SG4 run on Mg2Cd2Se3Te [Pm] finished: cell volume = 228.7 Å³, number of atoms in the cell = 8, volume per atom = 28.59 Å³
r²SCAN+D3(BJ)-ATM+SOC run on ZrWSi [P-62m] finished: cell volume = 149.7 Å³, number of formula units Z = 3
MACE-MPA-0 (machine-learned potential) run on RuBiO4 [P2_1/c] finished: cell volume = 312.0 Å³, number of formula units Z = 4, volume per atom = 13.00 Å³
r²SCAN+rVV10 run on AgCu3Al2 [Cmmm] finished: cell volume = 159.3 Å³, number of formula units Z = 2
DFT (PBE) run on La6Fe6As12P5 [Fmm2] finished: cell volume = 2352 Å³, number of formula units Z = 4
MACE-MPA-0 (machine-learned potential) run on La4Al2O [I4/mmm] finished: cell volume = 392.8 Å³, number of atoms in the cell = 14
DFT (PBE) run on LaAsS3 [P2_1/m] finished: cell volume = 231.5 Å³, number of atoms in the cell = 10
DFT (r2SCAN) run on MgPd2Zn5 [Pbam] finished: cell volume = 230.1 Å³, number of atoms in the cell = 16